Calculated properties

Q: What does MS0 give for Nb3Pt2 (P6_3/mmc, hexagonal)?
A: The cell volume V (Z = 2) is 190.2 Å³ and the volume per atom is 19.02 Å³.

Task: estimate the DFT (PBE) result for Ta4NiAl11 (C222, orthorhombic).
Answer: cell volume V (Z = 2) 500.6 Å³

Task: estimate the rev-vdW-DF2 result for CaZnBr4 (P2/m, monoclinic).
Answer: cell volume V 172.0 Å³ and number of formula units Z 1

Q: What does DFT (PBE) give for HfMnW (Imma, orthorhombic)?
A: The cell volume V (12 atoms) is 196.2 Å³ and the volume per atom is 16.35 Å³.

Task: estimate the DFT (r2SCAN) result for ordered Ba0.125Sr0.875RhTeO6 (C2, monoclinic).
Answer: cell volume V (144 atoms) 2052 Å³

Q: What does GFN1-xTB (tight binding) give for Nb6Mo (C2/m)?
A: The cell volume V (Z = 2) is 259.5 Å³ and the volume per atom is 18.53 Å³.

Q: What does DFT-LDA give for ordered Hg0.75Zn0.25S (Amm2, orthorhombic)?
A: The cell volume V (16 atoms) is 368.2 Å³.

Q: What does r2SCAN+rVV10 give for NaGeCl3 (P2_13, cubic)?
A: The cell volume V is 522.8 Å³ and the number of formula units Z is 4.

Q: What does DFT (PBE) give for KMnAs (P4/nmm, tetragonal)?
A: The cell volume V is 151.5 Å³ and the number of atoms in the cell is 6.

Task: estimate the hybrid DFT (HSE06) result for RuB2-type OsB2.
Answer: cell volume V 54.18 Å³ and number of atoms in the cell 6

Q: What does BEEF-vdW give for Hf6WSi (Pm-3, cubic)?
A: The cell volume V is 160.4 Å³, the number of atoms in the cell is 8 and the volume per atom is 20.05 Å³.

Task: estimate the CHGNet 0.3.0 (machine-learned potential) result for Sr2UMgO6 (Fm-3m).
Answer: cell volume V (Z = 4) 574.3 Å³ and volume per atom 14.36 Å³